Q: What does r2SCAN+rVV10 give for Li₂GeTeO₆ (R3)?
A: The cell volume (hexagonal axes, 30 atoms) is 278.4 Å³.

Task: estimate the RPBE result for stannite-type copper manganese tin sulfide.
Answer: volume of the conventional unit cell (16 atoms) 349.8 Å³